Simulation summary

orthorhombic silicon(IV) oxide (SiO2) [Ama2]
functional: rigid-ion Morse (force field)
remark: doubtful
conventional cell volume: 408.2 Å³
number of formula units Z: 8
volume per atom: 17.01 Å³

tetragonal CaIn2GaAl [I-4m2]
functional: PET-OMAD-S (machine-learned potential)
cell volume (10 atoms): 239.1 Å³

AgAs2P2Br [P-1]
functional: DFT (r2SCAN)
volume of the unit cell (Z = 2): 298.2 Å³

orthorhombic CsScTe2 [Cmcm]
functional: PET-OMat-S (machine-learned potential)
volume of the unit cell: 585.4 Å³
number of formula units Z: 4

rhombohedral Ga3AlP2Sb2 [R3m]
functional: hybrid DFT (HSE06)
unit cell volume (hexagonal axes, 24 atoms): 590.6 Å³

cubic ordered Ba0.5Ca0.5Pd2 [F-43m]
functional: DFT (r2SCAN)
unit cell volume (24 atoms): 484.8 Å³

hexagonal SrIn2As2 [P63/mmc]
functional: DFT (r2SCAN)
unit cell volume: 285.3 Å³
number of formula units Z: 2
volume per atom: 28.53 Å³

ScGa3N4 [Pm-3m]
functional: DFT (r2SCAN)
cell volume (8 atoms): 80.40 Å³

Cs2CoPd2S4 [Fmmm]
functional: r²SCAN+rVV10
unit cell volume (36 atoms): 914.8 Å³
volume per atom: 25.41 Å³

trigonal PdCuIn [P3m1]
functional: DFT-PBEsol
volume of the unit cell (Z = 1): 46.61 Å³
volume per atom: 15.54 Å³

hexagonal Ba3Mg3In2Ge [P-62m]
functional: DFT-PBEsol
unit cell volume (9 atoms): 282.6 Å³
volume per atom: 31.39 Å³

hexagonal BaAg2Ga3 [P6/mmm]
functional: hybrid DFT (HSE06)
cell volume V: 131.1 Å³
number of atoms in the cell: 6

cubic zirconium(IV) selenide (ZrSe2) [Fm-3m]
functional: rev-vdW-DF2
unit cell volume (12 atoms): 282.9 Å³
volume per atom: 23.58 Å³

trigonal Ga3Al3P4N2 [P3m1]
functional: DFT (r2SCAN)
cell volume (12 atoms): 202.8 Å³

K4Ac3BiO8 [R-3m]
functional: DFT (r2SCAN)
volume of the unit cell (hexagonal axes): 931.7 Å³
number of formula units Z: 3

Pb3ZnTe4 [R-3m]
functional: PET-MAD-S 1.6 (machine-learned potential)
unit cell volume (hexagonal axes): 765.7 Å³
number of formula units Z: 3